We ran r2SCAN on Np2N3 [Ia-3] and found that its interband ε2 (0.5 eV) is 18, its interband ε2 (0.75 eV) is 15, its interband ε2 (1 eV) is 14, its interband ε2 (1.25 eV) is 10, its interband ε2 (1.5 eV) is 8.5 and its interband ε2 (2 eV) is 6.4. When HfNi4Ag [F-43m] is calculated with r2SCAN, the interband ε2 (3 eV) is 13 and the interband ε2 (5 eV) is 9.5. We ran r2SCAN on Pt2InSi2 [C2/m] and found that its interband ε2 (3 eV) is 16 and its interband ε2 (5 eV) is 9.4. We ran r2SCAN on ScPdSn [P-62m] and found that its interband ε2 (0.5 eV) is 5.3, its interband ε2 (0.75 eV) is 18, its interband ε2 (1 eV) is 35, its interband ε2 (1.25 eV) is 28, its interband ε2 (1.5 eV) is 21 and its interband ε2 (2 eV) is 22. When Ti5Cu [P-62m] is calculated with r2SCAN, the interband ε2 (0.5 eV) is 73, the interband ε2 (0.75 eV) is 61, the interband ε2 (1 eV) is 45, the interband ε2 (1.25 eV) is 40, the interband ε2 (1.5 eV) is 37 and the interband ε2 (2 eV) is 28. When La8CoNi2Ru [P2/m] is calculated with r2SCAN, the interband ε2 (3 eV) is 15 and the interband ε2 (5 eV) is 4.9. When CuIn2Se3S [P1] is calculated with r²SCAN+rVV10, the interband ε2 (0.5 eV) is 15, the interband ε2 (0.75 eV) is 7.8, the interband ε2 (1 eV) is 2.6, the interband ε2 (1.25 eV) is 1.3, the interband ε2 (1.5 eV) is 0.83 and the interband ε2 (2 eV) is 0.90. We ran r2SCAN on Pd5Au4Zn [P4/mmm] and found that its interband ε2 (3 eV) is 10 and its interband ε2 (5 eV) is 5.1.